DFT results

Calculations on Li3AmAs2 (P-3m1, No. 164) with DFT (r2SCAN) yield an Am-projected spin moment magnitude from a calculation with spin-orbit coupling of 5.95 μ_B.
With DFT (r2SCAN), we obtain for Zr6CrSb2 (P-62m, No. 189) a (ρλ)_max (worst transport axis) of 56.4 ×10⁻¹⁶ Ω m².
With PBEsol+D3, we obtain for NaHSe (R-3m) a calculated band gap of 2.52 eV.
With DFT (r2SCAN), we obtain for NiCu3Zn2 (C2/m) a Ni-site Vzz of -1.14 ×10²¹ V/m², a (Vxx − Vyy)/Vzz at the Ni site of 0.98, an unsigned quadrupole coupling constant (QCC) of Ni of 4.46 MHz and a highest Ni NQR frequency of 2.57 MHz.
Calculations on NaBiSeS (R3m, No. 160) with r2SCAN+rVV10 yield an E_above_hull of 3 meV/atom, a cohesive energy of the solid of 3.24 eV/atom, a crystal density of 5.72 g/cc and an E_form (SOC) of -0.791 eV/atom.
With hybrid DFT (HSE06), we obtain for LiIn2Se3I (Cm, No. 8) a calculated band gap of 2.29 eV.
Calculations on HgMn3STe3 (C2, No. 5) with TASK yield a maximum local spin moment of 4.345 μ_B.
With DFT (r2SCAN), we obtain for Ba3SrSi8O8N8 (P1, No. 1) (remark: signs depend on the cell's orientation) a SHG coefficient d14 of -0.04 pm/V, a SHG coefficient d31 of 0.02 pm/V, a SHG coefficient d22 of -0.02 pm/V and a SHG coefficient d23 of 0.00 pm/V.
With PET-OMat-S (machine-learned potential), we obtain for RbNaMg2Bi2 (P4mm, No. 99) a K0 of 15 GPa.
With r2SCAN+rVV10, we obtain for Ba2PtP3 (P2_1/c, No. 14) a calculated band gap in the presence of spin-orbit coupling of 0.00 eV.
With r2SCAN with HSE06's shift, we obtain for glassy Se81S11Sn8 (remark: a learned potential made the glass) a n(1550 nm) of 2.614.
Calculations on Cu2MgO3 (Cmmm, No. 65) with r2SCAN+U yield a largest atomic magnetic moment of 0.57 μ_B, a magnetization of 0.00 T and a magnetic energy difference ΔE = E_other − EFM (lowest-energy other order) of -147 meV per magnetic atom. As measured, Cu2MgO3 (Pmmn) has an ordered moment of 0.32 μB (for Cu, very low temperature).
With DFT (r2SCAN), we obtain for CaCuGeO4·H2O (P2_1/c, No. 14) a Ge rms displacement from equilibrium along a, ⟨u_a²⟩^(1/2), at 298 K of 0.071 Å, a square root of the b-axis mean-square displacement of Ge at 298 K of 0.072 Å, an rms displacement of Ge along c at 298 K of 0.069 Å, an O rms displacement from equilibrium along a, ⟨u_a²⟩^(1/2), at 298 K of 0.095 Å, a square root of the b-axis mean-square displacement of O at 298 K of 0.091 Å and an rms displacement of O along c at 298 K of 0.096 Å.
Calculations on TlCmTe2 (R-3m, No. 166) with r2SCAN+rVV10 shifted to the HSE06 gap yield an ordinary refractive index at 589 nm of 3.87 and a refractive index n in the crystallographic c direction at λ = 589 nm of 3.67.
Calculations on amorphous Hf51Sr34La15 oxide with r2SCAN+rVV10 (remark: a learned potential made the glass) yield an amorphous limit of thermal conductivity (Cahill–Pohl) at 300 K of 0.72 W/m-K, a high-temperature limit of the Cahill-Pohl minimum thermal conductivity of 0.78 W/m-K, a longitudinal elastic wave speed of 4.23 km s⁻¹ and a transverse sound velocity of 2.18 km s⁻¹.
With r2SCAN shifted to the HSE06 gap, we obtain for Ce2BeS4 (P2_1/m, No. 11) a refractive index n (λ → ∞) of 2.46, an electronic dielectric constant of 6.03, a refractive index n (λ = 589 nm) of 2.63, a Δn(λ → ∞) of 0.136, a birefringence at 589 nm of 0.241 and a lowest photon energy with direct absorption coefficient α_dir ≥ 1 μm⁻¹ of 1.93 eV.
Calculations on Fr2Mn2Br5Cl (Amm2, No. 38) with DFT (r2SCAN) (remark: not the ground state) yield a magnetic moment of 1.00 Bohr magnetons per atom.
Calculations on Pt2CuZn (I4/mmm, No. 139) with HSEsol yield a calculated band gap of 0.00 eV.
With r2SCAN shifted to the HSE06 gap, we obtain for Sr2(OH)2ICl (P3m1) a refractive index n (λ → ∞) of 1.75, an electronic dielectric constant of 3.07, a refractive index n (λ = 589 nm) of 1.78, a Δn(λ → ∞) of 0.020, a birefringence at 589 nm of 0.019 and a V-number of 36.
With DFT (r2SCAN), we obtain for Hf2Zr4Ti (C2/m, No. 12) an unsigned quadrupole coupling constant (QCC) of Ti of 5.57 MHz and a highest Ti NQR frequency of 1.18 MHz.
With DFT (r2SCAN), we obtain for CrB-type YSi (uniaxial [100] strain of +1.6%, laterally clamped) a lowest optical phonon frequency at Γ (imaginary shown as negative) of 147.5 cm⁻¹.
Calculations on orthorhombic AgInS2 (bands: hse06, direction: fastest, kelvin: 300, field: 100, length: 50) with ensemble Monte Carlo (on r2SCAN's valleys corrected by HSE06) yield an electron peak velocity v_peak of 1.99 10⁷ cm/s, an applied field needed to bring electrons to 90% of their highest drift velocity of 31 kV/cm, a field strength at which the electron drift velocity vd peaks of 41 kV/cm, a percentage fall in electron velocity from its maximum on doubling the field of 33 %, an electron drift velocity at 100 kV/cm of 1.15 10⁷ cm/s and an average electron energy at 100 kV/cm of 1.021 eV.
Calculations on MnUCl6 (P-31c, No. 163) with r2SCAN+U+rVV10 yield a formation energy of -1.90 eV/atom.
With DFT (r2SCAN), we obtain for Ag3NbS4 (Pmn2_1, No. 31) an electron density-of-states effective mass of 4.4 mₑ, an effective density of states in the conduction band at 300 K of 2.3e+20 cm^-3, an energy of the next conduction band above the lowest one of 0.00 eV, an effective mass (holes) of 0.97 mₑ, a hole density-of-states effective mass of 0.95 mₑ and an effective density of states for holes at T = 300 K of 2.3e+19 cm^-3.
With DFT (PBEsol), we obtain for Ga2AsSb (P3m1, No. 156) (under an applied pressure of 4 GPa) a mean atomic volume of 24.1 Å³ per atom.
Calculations on Pm-3m PrMg(110) on F-43m AlP(110) with r2SCAN+rVV10 (remark: this method failed a lab check: work of separation) yield an ideal work of separation (W_sep) of 2.18 J m-2.
Calculations on HfTi3Al3 (P63/m) with DFT (r2SCAN) yield a C11 of 207 GPa, a C12 of 71.7 GPa, a C13 of 79.1 GPa, a C33 of 205 GPa and a C44 of 74.3 GPa.
Calculations on Bi2Sn2Te2Se3 (P-3m1) with HSE06+D3 yield a formation energy of -0.39 eV/atom.
With DFT (r2SCAN), we obtain for La2ZnPtO6 (R-3, No. 148) a lowest optical phonon frequency at Γ (imaginary shown as negative) of 51.63 cm⁻¹.
With r2SCAN+rVV10, we obtain for P63/mmc Ti(0001) on R-3c AlF3(01-12) a minimum interfacial distance of 2.07 Å and a dipole-induced potential shift at the interface of -1.21 eV.
With DFT (r2SCAN), we obtain for Ni4Rh5 (I4/mmm, No. 139) a formation energy of 0.04 eV/atom.
Calculations on Cs3RbMn2Br8 (P-3m1, No. 164) with r2SCAN+U+rVV10 yield a formation energy of -1.67 eV/atom.